Calculated properties

Task: estimate the Boltzmann transport with scattering in proportion to the density of states (r²SCAN's bands fitted to HSE06's, with spin-orbit coupling) result for Ca3Hg3Sb4 [I-43d, No. 220] (temperature: 300, bands: hse06, doping: 19).
Answer: Seebeck coefficient at room temperature and an electron concentration of 10¹⁹ cm⁻³ (scattering rate proportional to the DOS) -166 μV K⁻¹ and p-type Seebeck coefficient S (10¹⁹ cm⁻³, 300 K, DOS-proportional scattering) 265 μV K⁻¹